formula, symmetry, functional, result
tetragonal BaMgPb, "P4/nmm, No. 129", r2SCAN, unit cell volume 204.5 Å³; number of atoms in the cell 6; volume per atom 34.09 Å³
CaZn2H3O3F3, Cm, r2SCAN, unit cell volume 263.9 Å³; number of formula units Z 2; volume per atom 11.00 Å³
tetragonal VPdAl₂, "P4/mmm, No. 123", r2SCAN, unit cell volume (Z = 1) 56.69 Å³
monoclinic In₄Se₃S₃, "Cm, No. 8", PET-MAD-S 1.6+D3(BJ) (machine-learned potential), unit cell volume (20 atoms) 485.9 Å³
tetragonal LaTaSbO, "P4/nmm, No. 129", HSE06, unit cell volume (Z = 2) 170.5 Å³
hexagonal RbHgSb, "P6₃/mmc, No. 194", r2SCAN+rVV10, unit cell volume 216.4 Å³; number of atoms in the cell 6
Sc2Ag2Ti2Se5S3, Cm, PBEsol, unit cell volume 604.8 Å³; number of formula units Z 2
monoclinic Co₃Al₄, "C2/m, No. 12", PBEsol, unit cell volume 173.8 Å³; number of formula units Z 2; volume per atom 12.41 Å³
monoclinic BaSn₃Ge, "Cm, No. 8", r2SCAN, unit cell volume 306.1 Å³; number of atoms in the cell 10; volume per atom 30.61 Å³
TlCuPaSe3, Cmcm, r2SCAN+rVV10, unit cell volume (Z = 4) 630.5 Å³; volume per atom 26.27 Å³
hexagonal LiCu₆In, "P6̄m2, No. 187", r2SCAN-L, unit cell volume 105.6 Å³; number of formula units Z 1
alpha-TiCl3, R-3, PBE+D3(BJ), unit cell volume (hexagonal axes) 536.1 Å³; number of formula units Z 6; volume per atom 22.34 Å³